Computed values

1. NaCaYH6 in P-6: r2SCANh calculated least direct gap 4.72 eV, density 2.58 g/cm³, energy above competing phases -16 meV/atom
2. CuInSe2 (dopant: Zn, doping density: 10^15/cm³, growth: 350 °C at anion share 1 and Cu share 1): VASP (PBEsol) log10 of the holes per cm³ 20.70, acceptor level 0.0386 eV, log10 of the compensating charge per cm³ 18.1, supersaturation -0.761 eV
3. RbPt2S3 (rubidium platinum sulfide) in R-3m, no. 166: r2SCAN, of the electrons alone, at long wavelengths birefringence 1.116
4. BiSbTe3 in P21/m, no. 11, 2D form, 2 layers: PET-OMAD-S+D3(BJ) (machine-learned potential) cleavage energy 0.76 J/m²
5. Au in I4/mmm, no. 139: PBE density of states within about 0.2 eV of the Fermi level 0.291 states/eV per atom, mean Fermi velocity 13.33 10⁵ m/s, Drude plasma energy (mean over directions) 8.737 eV, Drude plasma energy (in the basal plane) 8.748 eV, Drude plasma energy (along c) 8.715 eV, resistivity times mean free path, ρλ (mean over directions) 8.718 10⁻¹⁶ Ω m²; vs expt.: Au (Fm-3m): plasma energy = 9.01 eV (unscreened Drude value), plasma energy = 9 eV, plasma energy = 8.9 eV (Drude fit with constant interband permittivity)
6. Cd4TeSe3 in P-43m: PBEsol density 5.694 g/cm³, mean distance to the nearest neighbour 2.667 Å, lattice constant a 6.192 Å, mean distance from Te to its 4 nearest neighbours 2.773 Å, mean distance from Se to its 4 nearest neighbours 2.652 Å
7. NaPbFe2O6 (sodium lead iron oxide) in Fm-3m, no. 225, double counting: following, kelvin: 600: PBEsol+DMFT at 600 K magnetic ions' share of the states at the poorer edge of the gap by DMFT, taken as 0 if there is no gap or a wide band sets it 0.0 %
8. TcRuSi2 in Fm-3m: r2SCAN formation energy -0.55 eV per atom